{"compound": "orthorhombic TlMnP3O9", "space_group": "Pnma", "method": "r2SCAN+U", "energy above the convex hull [meV per atom]": 0.0, "ρ_calc [g cm⁻³]": 3.86, "ΔH_f (incl. SOC) [eV atom⁻¹]": -2.298}
{"compound": "rhombohedral Tl2Ca(CO3)2", "space_group": "R-3m", "method": "r2SCAN+rVV10", "energy above the convex hull [meV per atom]": 0.0, "crystal binding energy relative to isolated atoms [eV atom⁻¹]": 5.39, "ρ_calc [g cm⁻³]": 5.93, "ΔH_f (incl. SOC) [eV atom⁻¹]": -1.774}
{"compound": "orthorhombic Mg3MnSe4", "space_group": "Pmn2_1", "method": "r2SCAN+rVV10", "energy above the convex hull [meV per atom]": 29, "crystal binding energy relative to isolated atoms [eV atom⁻¹]": 3.77, "ρ_calc [g cm⁻³]": 3.57}
{"compound": "orthorhombic Ce2SiO4Se", "space_group": "Pbcm", "lab value": "density = 6.01 g/cm³ (orthorhombic, single crystal, 153 K, X-ray)", "method": "r2SCAN+U", "energy above the convex hull [meV per atom]": 0.0, "ρ_calc [g cm⁻³]": 5.90}